Formula, Space group, Theory, Result
SnCd₃₁Se₂₄S₈, P1, HSEsol, net magnetic moment 0.00 μB/atom
AlW₂V₅, I4/mmm, r²SCAN, absorption of a small sphere in water (400 to 700 nm) 11 μm²/μm³; absorption of a small sphere in water (700 to 1350 nm) 3.7 μm²/μm³